Computed values

Crystal; Space group; Theory; Imaginary part of the interband dielectric function at 0.5 eV; Imaginary part of the interband dielectric function at 0.75 eV; Imaginary part of the interband dielectric function at 1 eV; Imaginary part of the interband dielectric function at 1.25 eV; Imaginary part of the interband dielectric function at 1.5 eV; Imaginary part of the interband dielectric function at 2 eV
LaNb6Sn6; No. 191; r²SCAN; 69; 49; 37; 34; 27; 19